First-principles data

| formula | symmetry | system | theory | remark | net spin moment [μB/atom] |
|---|---|---|---|---|---|
| Os4Te3Se2S3 | R3, no. 146 | - | r²SCAN+rVV10 | - | 0.00 |
| HfMn2P2 | I4/mmm | (100) surface, 3.8 Å film | GGA-PBEsol | - | 0.91 |
| PbCoTi2 | F-43m, no. 216 | - | GGA-PBEsol | - | 0.75 |
| alpha-Mn2SiO4 | - | - | BEEF-vdW | in its own antiferromagnetic order | 0.00 |
| L12 AlZr3 | - | - | optB88-vdW | - | 0.00 |
| NH4Cu(HSeO3)2Cl | Pnma | - | r²SCAN+U | - | 0.00 |
| NiBa | P63/mmc, no. 194 | - | r²SCAN+rVV10 | - | 0.00 |
| BaMnAs2O8 | C2/m | - | vdW-DF-cx | - | 0.25 |
| SnCrSe2 | P21/m, no. 11 | - | r²SCAN+rVV10 | - | 0.00 |
| CeRbS2 | R-3m, no. 166 | - | r²SCAN+rVV10 | - | 0.25 |
| ZnCN2 | Cmc21, no. 36 | - | r²SCAN+rVV10 | - | 0.00 |
| InPd5Se | P4/mmm, no. 123 | - | r²SCAN+rVV10 | - | 0.00 |
| Rh5CoTa4 | P-1, no. 2 | - | r²SCAN | - | 0.00 |
| V4Cu3YO12 | C2/m, no. 12 | - | r²SCAN+U | - | 0.10 |
| zinc-blende VS | - | - | LDA (VWN) | - | 1.10 |
| Mo2VTa3Si12 | C222, no. 21 | - | r²SCAN | - | 0.00 |